First-principles data

ScHfCu2Sn2 (P3m1) was studied in r2SCAN, where its C_abs/V of a small sphere in water (400–700 nm) equals 12 μm²/μm³ and its C_abs/V of a small sphere in water (700–1350 nm) equals 3.7 μm²/μm³.
Cs2HgSiF6 (Fm-3m) was studied in r2SCAN shifted to the HSE06 gap, where its threshold energy for direct absorption of 10 per micrometer equals 5.72 eV, its α at 589 nm (direct transitions only) equals 0.00 per μm and its ideal solar cell efficiency η (thickness L = 0.5 μm, direct absorption) equals 0.0 %.
Within r2SCAN, LiSi2As3 (Cc) is found to have an E_hull of 32 meV per atom, an E_coh per atom of 3.52 eV per atom and a density of 3.73 g cm⁻³.
Within r2SCAN with spin–orbit coupling, electrons in BaTaS3 (P63/mmc) (remark: The undoped crystal's own electrons and holes change the coefficient by 10 μV/K or more up to 10²¹ per cm³ at 300 K, up to 10²¹ at 600 K and up to 10²¹ at 900 K, and the second set's often at heavier doping and lower temperature too. Those values, of which some even have their sign reversed, hang on the overlap, and on giving electrons and holes the same relaxation time. r2SCAN can close a real gap) is found to have a peak thermoelectric power factor per relaxation time at 300 K of 0.0017 ×10¹⁰ W/(m K² s).
TiW2N3 (R32) was studied in r2SCAN, where its density equals 12.81 g cm⁻³, its E_coh per atom equals 6.74 eV per atom and its density of states at the Fermi energy equals 0.37 per eV per atom.
Within r2SCAN, RbCaPO4 (P21/m) is found to have a mh* along b of 8.6 m_0, an effective hole mass mh along the reciprocal axis a* of 9.4 m_0 and a m*h,∥c of 26 m_0.
Within AMSET without the carriers' screening of phonons (r2SCAN's bands fitted to HSE06's, with spin-orbit coupling), Cu2AlBSe4 (I-4) is found to have a hole mobility at 600 K (AMSET) of 34 cm²/Vs, a maximum p-type power factor at 600 K from AMSET of 18.0 μW/(cm K²), an AMSET-predicted Seebeck coefficient α at nh = 10¹⁹ cm⁻³ and T = 600 K of 415 uV/K, a maximum p-type thermoelectric figure of merit at 600 K (assumed κL) of 0.65, an AMSET hole mobility along the second-best axis at 600 K of 31 cm²/Vs and a Fröhlich scattering rate for holes in the pristine material at 600 K of 63.8 per ps.
Within PBEsol, BaSbO3 (C2/m) is found to have a wavenumber of the lowest-lying optical phonon at the Brillouin zone centre (negative if imaginary) of 27.24 1/cm, an average ε∞ of 7.174 and a long-wavelength index of refraction (isotropic average) of 2.678.
Within r2SCAN+rVV10, tetragonal InGaAs2(001) [zincblende (100)] covered by cubic CaS(100), lattice match 2 is found to have an ideal work of separation of 0.811 J m-2, a minimum atom–atom distance between film and substrate of 2.81 Å and an interface dipole potential step ΔV of -1.20 eV.
Within r2SCAN+rVV10, Pb_{Ga} (site 1 of 2) in In3GaAs4 (Cm) (1 of 6 replaced) (remark: doubtful) is found to have a total magnetic moment per cell of 0.375 Bohr magnetons and a maximum site-projected spin moment of 0.053 Bohr magnetons.
InP/In0.5625Al0.4375As0.625P0.375 on InP(001) was studied in HSE06 with spin–orbit coupling, where its conduction band offset of the second layer with respect to the first layer equals 0.296 eV, its valence band offset of the first layer with respect to the second layer equals -0.109 eV, its calculated band gap Eg of the first layer equals 1.384 eV and its calculated band gap Eg of the second layer equals 1.572 eV.
InSnSe3 (P-1) was studied in r2SCAN+rVV10, where its n(Se 4p) per atom summed over filled states equals 4.5 and its occupied Se 4p band center relative to the Fermi level equals -2.92 eV.
Within r2SCAN with HSE06 band edges, Mn on Mg's site in MgGa4O7 (C2/c) (in the growth that favours it most) is found to have a ΔEf(q = +2) with the Fermi energy at the VBM of -3.51 eV and a ΔEf(q = +1) with the Fermi energy at the VBM of -2.78 eV.
BaPdRhO6 (P312) (temperature: 300 K) was studied in r2SCAN, where its lattice thermal conductivity along the a axis equals 6.8 W m-1 K-1, its b-direction phonon thermal conductivity kph equals 6.8 W m-1 K-1 and its lattice thermal conductivity κl in the c direction equals 2.9 W m-1 K-1.
BiPbZnOx glass (Bi:Pb:Zn = 63:24:13) was studied in r2SCAN+rVV10 (remark: a learned potential made the glass; the cells have voids; this method failed its lab check; its conductivities tend to be low), where its kAF (T = 600 K) equals 0.435 W m-1 K-1.
Within r2SCAN+rVV10, Sr2PtI (P21/m) is found to have a dNN(Pt–Pt) of 2.94 Å, a shortest Sr–Pt bond length of 3.04 Å and a shortest Sr–I bond length of 3.47 Å.
Within r2SCAN, NiRuIrPt (P4mm) is found to have a L* (CIELAB colour) of 90, an a* value of 0.00, a b* of 3 and a chroma in the CIE L*a*b* colour space of 3.
Li on Ca's site in Ca2GeO4 (Pnma) (site 4a at 0 0 0) was studied in DD-RSH-CAM (remark: further charges may be stable), where its transition level ε(−/0) measured from the VBM equals 2.89 eV and its transition level ε(−/0) measured down from the CBM equals 4.80 eV.
The (010) surface of Pd5Au2Zn2 (C2/m) (7.9 Å film) was studied in HSE06 (remark: doubtful), where its DOS within ~0.2 eV of EF equals 0.216 states/eV per atom.
Within r2SCAN, Cs3AgTe2O8 (P-3m1) is found to have an energy offset between the first and second valence bands of 0.00 eV.
Within LDA, In3GaNSb3 (Pm) is found to have a DOS within ~0.2 eV of EF of 0.303 states/eV per atom.
Li5MnN4 (Pmmn) was studied in r2SCAN shifted to the HSE06 gap, where its calculated energy difference ΔE (absorption onset minus band gap) equals 0.18 eV, its threshold energy for direct absorption of 10 per micrometer equals 2.50 eV, its α at 589 nm (direct transitions only) equals 0.17 per μm and its ideal solar cell efficiency η (thickness L = 0.5 μm, direct absorption) equals 17.7 %.
Within HSE06, C24H8 (Cmc21) is found to have a calculated energy band gap of 1.65 eV.
C4H6AuF6N2P (Pa-3) (ε = +2% along [110], all other strain components zero) was studied in rVV10 (remark: doubtful: the cells may differ in a second way, such as a distortion that only some of them made, so their differences needn't come from the stated change), where its calculated lowest direct bandgap equals 4.481 eV.